- C2H8BiGeNS4 in P21: r2SCAN+rVV10 C 2p PDOS per atom integrated over occupied states 3.1, band center ε_2p − E_VBM of occupied C states -5.83 eV, S 3p PDOS per atom integrated over occupied states 4.6, band center ε_3p − E_VBM of occupied S states -1.69 eV
- hexagonal Pu-Pt-In compound PuPtIn in P6̄2m, #189: DFT-r2SCAN Pu 6d PDOS per atom integrated over occupied states 2.4, occupied Pu 6d band center relative to the Fermi level -3.07 eV, Pu 5f PDOS per atom integrated over occupied states 5.4, occupied Pu 5f band center relative to the Fermi level -1.05 eV, Pt 5d PDOS per atom integrated over occupied states 8.9, occupied Pt 5d band center relative to the Fermi level -3.58 eV
- orthorhombic yttrium silver oxide (YAgO) in Cmce, #64: DFT-r2SCAN Ag 4d PDOS per atom integrated over occupied states 9.8, occupied Ag 4d band center relative to the Fermi level -5.01 eV, Y 4d PDOS per atom integrated over occupied states 1.4, occupied Y 4d band center relative to the Fermi level -4.98 eV, O 2p PDOS per atom integrated over occupied states 4.9, occupied O 2p band center relative to the Fermi level -5.52 eV
- Sc3Ru in Immm: DFT-r2SCAN Sc 3d PDOS per atom integrated over occupied states 1.8, occupied Sc 3d band center relative to the Fermi level -1.33 eV, Ru 4d PDOS per atom integrated over occupied states 7.6, occupied Ru 4d band center relative to the Fermi level -2.06 eV
- C4H12Cu3Mo2N2O10 in P-1: r2SCAN+U+rVV10 Mo 4d PDOS per atom integrated over occupied states 3.4, band center ε_4d − E_VBM of occupied Mo states -5.00 eV, C 2p PDOS per atom integrated over occupied states 2.9, band center ε_2p − E_VBM of occupied C states -5.61 eV, O 2p PDOS per atom integrated over occupied states 4.9, band center ε_2p − E_VBM of occupied O states -3.74 eV
- triclinic Mn(PO₄)(OH) in P1̄, #2: r2SCAN+U O 2p PDOS per atom integrated over occupied states 5.0, band center ε_2p − E_VBM of occupied O states -3.15 eV
- rhombohedral cesium lead tantalum chloride (Cs₂PbTa₆Cl₁₈) in R3̄, #148: DFT-r2SCAN Cs 5p PDOS per atom integrated over occupied states 6.0, band center ε_5p − E_VBM of occupied Cs states -8.68 eV, Pb 6s PDOS per atom integrated over occupied states 2.0, band center ε_6s − E_VBM of occupied Pb states -7.84 eV, Pb 6p PDOS per atom integrated over occupied states 1.2, Ta 5d PDOS per atom integrated over occupied states 3.5
- Sc2CuGe2 in P4/mbm: DFT-r2SCAN Sc 3d PDOS per atom integrated over occupied states 1.9, occupied Sc 3d band center relative to the Fermi level -1.91 eV, Cu 3d PDOS per atom integrated over occupied states 9.7, occupied Cu 3d band center relative to the Fermi level -3.22 eV, Ge 4s PDOS per atom integrated over occupied states 1.4, occupied Ge 4s band center relative to the Fermi level -9.03 eV